| Formula | Space group | Functional | Remark | Result |
|---|---|---|---|---|
| monoclinic BiSbTe4 | No. 12 | SevenNet-0 (machine-learned potential) | doubtful: it relaxed to a cell whose proportions differ from the given one's by over 8% | unit cell volume (Z = 2) 418.0 Å³ |
| monoclinic MgCu2GeO4 | No. 15 | r²SCAN | - | unit cell volume (32 atoms) 347.2 Å³; volume per atom 10.85 Å³ |
| orthorhombic TiZr2N | No. 71 | r²SCAN | - | unit-cell volume (8 atoms) 135.4 Å³; volume per atom 16.92 Å³ |
| D019 trinickel aluminide | - | DFT-LDA | - | volume of the conventional unit cell (8 atoms) 84.51 Å³; volume per atom 10.56 Å³ |